DFT results

- tetragonal LaZr2Pt (P4_2/n): DFT (r2SCAN) net magnetic moment 0.00 μB per formula unit
- orthorhombic AgHgAsO4 (Cmcm): DFT (r2SCAN) net moment 0.00 μB/formula unit
- monoclinic MnSeO4·H2O (C2/c): r²SCAN+U total spin moment 0.00 μB per formula unit
- CaAlSn5 (P4/mmm): DFT (r2SCAN) magnetic moment per formula unit 0.00 μB
- MnVCo6Al4 (I4/mmm): DFT (r2SCAN) (remark: doubtful; another spin order may be lower) total magnetic moment per formula unit 6.42 μB
- tetragonal Ni4Si (I4/m): DFT (r2SCAN) (remark: the magnetic order is undecided) total magnetic moment 0.00 μB/formula unit
- trigonal Tb2Cd7 (P-3m1): DFT (r2SCAN) (remark: 4f moments left out) net moment 0.00 μB/formula unit
- orthorhombic K2InBi (Ibca): DFT (r2SCAN) total magnetic moment 0.00 μB/formula unit
- C10H8N2O8Se2V2 (P-1): r²SCAN+rVV10 net moment 0.00 μB/formula unit
- CdI2-type cobalt(II) bromide: DFT-PBE (remark: other calculations of this phase find no net moment) total magnetization per formula unit 3.00 μ_B
- hexagonal TiTaB4 (P6/mmm): DFT (r2SCAN) net moment 0.00 μB/formula unit
- orthorhombic Fe2RhCo (Cmmm): r²SCAN+rVV10 (remark: another spin order may be lower) magnetic moment per formula unit 8.97 μB
- monoclinic copper(III) fluoride (CuF3) (C2/m): rVV10 (remark: other calculations of this phase find no net moment) net moment per formula unit 2.0 μB
- Bi13O20 (I23): DFT (r2SCAN) (remark: the magnetic order is undecided) net magnetic moment 1.00 μB per formula unit
- GdLa2O4Cl (P4/mmm): hybrid DFT (HSE06) (remark: other calculations of this phase find no net moment) magnetic moment 7.00 μB per formula unit
- Cs3Bi (Fm-3m): r²SCAN+rVV10 magnetic moment 0.00 μB/formula unit
- trigonal RhIrWO6 (P321): r²SCAN+U magnetic moment 0.00 μB/formula unit
- orthorhombic LiScPt (Cmcm): BEEF-vdW net moment per formula unit 0.00 μB
- L12-ordered CoPt3: LAK magnetic moment 3.51 μB/formula unit
- hexagonal CsFe2O3F (P6_322): DFT-PBE net moment 0.00 μB/formula unit
- orthorhombic Li2PdO2 (Immm): DFT-PBE net moment per formula unit 0.00 μB
- NaRh5In4 (C2/m): DFT-PBEsol total spin moment per formula unit 0.00 μB
- Sr2WO5 (Pnma): r²SCAN+rVV10 net magnetic moment 0.00 μB/formula unit
- tetragonal Nb3Fe (P4/mmm): DFT-PBEsol total spin moment 0.16 μB/formula unit
- trigonal V2S3Se (P3m1): r²SCAN+rVV10 (remark: another spin order may be lower) total spin moment per formula unit 1.91 μB
- hexagonal Cr2PAs (P-6m2): r²SCAN+rVV10 (remark: another spin order may be lower) magnetic moment 5.38 μB/formula unit
- rhombohedral CsLiSi2Te3 (R3c): DFT (r2SCAN) total magnetic moment per formula unit 0.00 μB
- tetragonal MgZr2N3 (I4/mmm): DFT (r2SCAN) magnetic moment 0.00 μB per formula unit
- rhombohedral Bi2NiAlO6 (R3): DFT (LDA) (remark: other calculations of this phase find no net moment) total spin moment 1.0 μB/formula unit
- tetragonal Ce2FeRuSi2 (P-4m2): mBEEF (remark: doubtful; another spin order may be lower) net moment per formula unit 1.53 μB
- orthorhombic FeCoNi2B2 (Fmm2): WC magnetic moment 3.03 μB/formula unit
- trigonal AlSeF7 (P3): DFT (r2SCAN) net moment per formula unit 0.00 μB